Computed values

Au₃Ge (Pmmn, orthorhombic) by DFT (r2SCAN) => cell volume V (Z = 2) 142.2 Å³
ordered Mg₀.₂₅Hg₀.₅Zn₀.₂₅Te₀.₅S₀.₅ (Fmm2, orthorhombic) by DFT (r2SCAN) => cell volume V 896.4 Å³, number of atoms in the cell 32
Ba2SrCaO4 (P-3m1) by HSEsol => cell volume V 137.9 Å³, number of atoms in the cell 8, volume per atom 17.24 Å³
Ge₃Sb₂O₉ (P6₃/m, hexagonal) by HSEsol => cell volume V (Z = 2) 416.4 Å³, volume per atom 14.87 Å³